DFT results

formula & space group & method & result \\
\hline
Ga2NP & Pmc21 & DFT (PBEsol) & cell volume per atom 15.3 A^3/atom \\
BaCuSi & P-6m2 & PBEsol with the coupling to phonons & electronic specific heat coefficient γ 9.30 mJ/(mol K²) \\
V$_{8}$O$_{9}$ & Cm, #8 & r2SCAN+U & density 5.27 g/cm³; E$_{compound}$ − E$_{competing}$ phases 30 meV/atom \\
InMo$_{3}$Te$_{3}$ & P6$_{3}$/m, #176 & a learned potential, quasi-harmonic to first order, on a structure that the potential relaxed and DFT didn't & average linear thermal expansion coefficient at room temperature (machine-learning potential) 21.3 ppm/K; MLIP-predicted mode-averaged Gruneisen parameter at room temperature 1.53; thermal pressure coefficient αK_T at room temperature (MLIP) 2.44 MPa/K; lattice thermal expansion coefficient (1/a)(da/dT) at room temperature with an ML potential 28.9 ppm/K; coefficient of thermal expansion in the b direction at room temperature calculated with a machine learning interatomic potential 28.9 ppm/K; axial thermal expansivity (1/c)(dc/dT) at room temperature from an ML potential 6.0 ppm/K \\
MgNiGe & Pnma, #62 & r2SCAN meta-GGA & total magnetic moment per atom 0.00 μB per atom \\
AgAu & P-6m2 & PBEsol with the coupling to phonons & electronic specific heat coefficient γ 1.66 mJ/(mol K²) \\
Ca2AsBr & R-3m & DFT (PBEsol) & direction-averaged hole mass m$_{h}$ (harmonic mean) 0.542 m0; G$_{H}$ 21.20 GPa; Young's modulus E in the Hill approximation 52.90 GPa; C$_{11}$ 71.61 GPa; C$_{12}$ 22.18 GPa \\
La$_{2}$BiTe & R$\bar{3}$m, #166 & PBEsol with the coupling to phonons & electronic specific heat coefficient γ 5.47 mJ/(mol K²) \\
ZrSb2 & Pnnm & r2SCAN meta-GGA & density 7.48 g/cm³; E$_{compound}$ − E$_{competing}$ phases -18 meV/atom; atomisation energy per atom 4.23 eV/atom; DOS at the Fermi level 0.17 per eV per atom \\
Ba in Al12Ga24N36 & - & VASP (PBE+U) & level position in the gap, E$_{t}$ − E$_{VBM}$ 1.362 eV; hole capture barrier ΔE$_{b}$ 0.401 eV; DLTS T$_{max}$ 673 K; radiative electron capture rate constant 0.128 10⁻¹³ cm³/s \\
KAl(SO4)2 & P-3m1 & HSE06 hybrid DFT & theoretical minimum direct band gap 7.81 eV \\
La$_{3}$GaN & R$\bar{3}$c, #167 & r2SCAN meta-GGA & bulk resistivity at room temperature 64.2 μΩ·cm \\